First-principles data

G0W0 with the Bethe-Salpeter equation (from r2SCAN) gives orthorhombic CaAlBO4 (Pnma) (remark: estimated for the indirect exciton, with the direct one at 7.72 eV) a theoretical G0W0+BSE optical gap of 7.43 eV.